Calculated properties

| Formula | Space group | System | Functional | Result | experiment |
|---|---|---|---|---|---|
| BSe (boron monoselenide) | Fmm2 | - | r²SCAN+rVV10 | density 4.518 g/cm³; mean distance to the nearest neighbour 1.900 Å; lattice constant a 3.241 Å; lattice constant b 14.53 Å; lattice constant c 5.604 Å; shortest distance from B to another atom 1.710 Å | - |
| ilmenite cobalt metatitanate | - | - | r2SCAN meta-GGA | density 5.04 g/cm³; energy above competing phases 8 meV/atom; cohesive energy 6.05 eV/atom | density = 5 g/cm³ |
| BaSrDy4O8 | Pmc21 | - | PBE0 | density 7.89 g/cm³; energy above competing phases 4 meV/atom | - |
| NaLaNb2O6 | P4/mmm | - | r2SCAN meta-GGA | density 5.703 g/cm³; mean distance to the nearest neighbour 2.159 Å; lattice constant a 4.024 Å; lattice constant c 7.979 Å; mean distance from the Nb site to its 6 nearest neighbours 2.010 Å | - |
| KHg2NbMo2Te2Se4 | Cm | - | r²SCAN+rVV10 | density 7.40 g/cm³; energy above competing phases 33 meV/atom; cohesive energy 3.74 eV/atom | - |
| Th4NSe3 | Cmmm | - | r2SCAN meta-GGA | density 10.12 g/cm³; energy above competing phases 134 meV/atom; cohesive energy 6.15 eV/atom; states at Fermi level 0.68 per eV per atom | - |
| ScTa3N6 | Ia-3 | - | r2SCAN meta-GGA | density 9.52 g/cm³; energy above competing phases -1 meV/atom; cohesive energy 7.12 eV/atom | - |
| LiGaO2 (lithium gallium oxide) | Cmc21 | treated as non-magnetic | r²SCAN+U | density 5.01 g/cm³ | LiGaO2 (orthorhombic, class 2mm, Pna21): density = 4.19 g/cm³ |
| BaHfP2 | P4/nmm | - | DFT (PBEsol) | density 5.746 g/cm³; mean distance to the nearest neighbour 2.615 Å; lattice constant a 4.844 Å; lattice constant c 9.307 Å; mean distance from the Hf site to its 5 nearest neighbours 2.512 Å | - |
| Ba3Sr4O7 | R-3m | - | r2SCAN meta-GGA | density 5.50 g/cm³; energy above competing phases 22 meV/atom; cohesive energy 5.23 eV/atom | - |
| CsBa24O24 | Cmmm | - | r²SCAN+rVV10 | density 4.93 g/cm³; energy above competing phases 100 meV/atom; cohesive energy 5.17 eV/atom; states at Fermi level 0.05 per eV per atom | - |
| NaCu3S3 | P-31m | - | r2SCAN meta-GGA | density 4.09 g/cm³; energy above competing phases 31 meV/atom; cohesive energy 3.60 eV/atom; states at Fermi level 0.77 per eV per atom | - |